In the lab, In2S3 (I41/amd) shows an electronic permittivity of 6.5. At the r2SCAN+rVV10 and r2SCAN level, In$_{2}$S$_{3}$ (I4$_{1}$md) shows a peak center of the strongest Raman line of 276 cm⁻¹, an area percentage of the strongest Raman peak of 43, a scattering efficiency per unit path length and solid angle of the strongest Raman peak of 690 ×10⁻⁹ per cm per sr, a spectrally integrated Raman efficiency (all bands) of 1600 ×10⁻⁹ per cm per sr and a mean ε$_{∞}$ of 4.44.
According to r²SCAN, TaNa$_{5}$O$_{5}$ (C2/c) has a peak center of the strongest Raman line of 764 cm⁻¹, an area percentage of the strongest Raman peak of 37, a scattering efficiency per unit path length and solid angle of the strongest Raman peak of 38 ×10⁻⁹ per cm per sr, a spectrally integrated Raman efficiency (all bands) of 100 ×10⁻⁹ per cm per sr and a mean ε$_{∞}$ of 2.76.
At the r²SCAN level, foordite Nb$_{2}$SnO$_{6}$ shows a peak center of the strongest Raman line of 782 cm⁻¹, an area percentage of the strongest Raman peak of 38, a scattering efficiency per unit path length and solid angle of the strongest Raman peak of 4300 ×10⁻⁹ per cm per sr, a spectrally integrated Raman efficiency (all bands) of 11000 ×10⁻⁹ per cm per sr and a mean ε$_{∞}$ of 6.22.
At the r²SCAN level, GaZn$_{3}$AgS$_{5}$ (P1) shows a peak center of the strongest Raman line of 245 cm⁻¹, an area percentage of the strongest Raman peak of 18, a scattering efficiency per unit path length and solid angle of the strongest Raman peak of 180 ×10⁻⁹ per cm per sr, a spectrally integrated Raman efficiency (all bands) of 980 ×10⁻⁹ per cm per sr and a mean ε$_{∞}$ of 5.70.
According to r²SCAN, MoGa$_{2}$O$_{6}$ (P4$_{2}$/mnm) has a peak center of the strongest Raman line of 832 cm⁻¹, an area percentage of the strongest Raman peak of 35, a scattering efficiency per unit path length and solid angle of the strongest Raman peak of 1000 ×10⁻⁹ per cm per sr, a spectrally integrated Raman efficiency (all bands) of 2900 ×10⁻⁹ per cm per sr and a mean ε$_{∞}$ of 5.99.
According to r²SCAN, Sc2WO6 (P321) has a peak center of the strongest Raman line of 822 cm⁻¹, an area percentage of the strongest Raman peak of 22, a scattering efficiency per unit path length and solid angle of the strongest Raman peak of 290 ×10⁻⁹ per cm per sr, a spectrally integrated Raman efficiency (all bands) of 1300 ×10⁻⁹ per cm per sr and a mean ε$_{∞}$ of 4.89.
According to r²SCAN, ZnMg$_{3}$S$_{4}$ (P$\bar{4}$3m) has a peak center of the strongest Raman line of 110 cm⁻¹, an area percentage of the strongest Raman peak of 56, a scattering efficiency per unit path length and solid angle of the strongest Raman peak of 19 ×10⁻⁹ per cm per sr, a spectrally integrated Raman efficiency (all bands) of 34 ×10⁻⁹ per cm per sr and a mean ε$_{∞}$ of 4.13.
At the r2SCAN+rVV10 and r2SCAN level, MgCaBaAs$_{2}$ (Cmc2$_{1}$) shows a peak center of the strongest Raman line of 114 cm⁻¹, an area percentage of the strongest Raman peak of 15, a scattering efficiency per unit path length and solid angle of the strongest Raman peak of 470 ×10⁻⁹ per cm per sr, a spectrally integrated Raman efficiency (all bands) of 3200 ×10⁻⁹ per cm per sr and a mean ε$_{∞}$ of 8.09.
According to r²SCAN, Sr2CaO3 (P-3m1) has a peak center of the strongest Raman line of 460 cm⁻¹, an area percentage of the strongest Raman peak of 77, a scattering efficiency per unit path length and solid angle of the strongest Raman peak of 3.4 ×10⁻⁹ per cm per sr, a spectrally integrated Raman efficiency (all bands) of 4.4 ×10⁻⁹ per cm per sr and a mean ε$_{∞}$ of 3.53.
At the r²SCAN level, Ag$_{5}$Ba (P6/mmm) shows a peak center of the strongest Raman line of 81 cm⁻¹.
According to r²SCAN, CsAs$_{4}$F$_{13}$ (I$\bar{4}$) has a peak center of the strongest Raman line of 656 cm⁻¹, an area percentage of the strongest Raman peak of 22, a scattering efficiency per unit path length and solid angle of the strongest Raman peak of 70 ×10⁻⁹ per cm per sr, a spectrally integrated Raman efficiency (all bands) of 320 ×10⁻⁹ per cm per sr and a mean ε$_{∞}$ of 2.27.
According to r²SCAN, W$_{2}$YLiO$_{8}$ (P2/c) has a peak center of the strongest Raman line of 919 cm⁻¹, an area percentage of the strongest Raman peak of 28, a scattering efficiency per unit path length and solid angle of the strongest Raman peak of 370 ×10⁻⁹ per cm per sr, a spectrally integrated Raman efficiency (all bands) of 1300 ×10⁻⁹ per cm per sr and a mean ε$_{∞}$ of 4.04.
According to r2SCAN+rVV10 and r2SCAN, CH$_{3}$NH$_{3}$AsO$_{2}$·H$_{2}$O (P2$_{1}$) has a peak center of the strongest Raman line of 447 cm⁻¹, an area percentage of the strongest Raman peak of 13, a scattering efficiency per unit path length and solid angle of the strongest Raman peak of 73 ×10⁻⁹ per cm per sr, a spectrally integrated Raman efficiency (all bands) of 570 ×10⁻⁹ per cm per sr and a mean ε$_{∞}$ of 2.58.
According to r²SCAN, LuY7O12 (I212121) has a peak center of the strongest Raman line of 376 cm⁻¹, an area percentage of the strongest Raman peak of 22, a scattering efficiency per unit path length and solid angle of the strongest Raman peak of 44 ×10⁻⁹ per cm per sr, a spectrally integrated Raman efficiency (all bands) of 200 ×10⁻⁹ per cm per sr and a mean ε$_{∞}$ of 3.76.